Simulation summary

[r2SCAN] Mg3Rh2Au (P4/mmm): C11 = 167 GPa, C12 = 96.3 GPa, C13 = 82.5 GPa, C33 = 190 GPa, C44 = 67.0 GPa, C66 = 79.7 GPa
[HSE06] RbSr₄(BO₃)₃ (Ama2, no. 40): calculated band-gap energy = 6.11 eV
[r2SCAN] BaPtSb (P6̄m2, no. 187): intraband plasma frequency Ω_p = 4.3 eV, v_F,rms = 0.61 ×10⁶ m/s, N(E_F) for both spins = 0.57 per eV per atom, electron-phonon interaction constant λ_el-ph = 0.67, transport EPC parameter = 0.69, phonon energy ħω where cumulative λ_tr(ω) reaches λ_tr/2 = 6.3 meV
[PBEsol] Y3Pt2CuAl3 (P-62m) (remark: without LO-TO splitting): highest optical phonon frequency at Γ = 275 cm^-1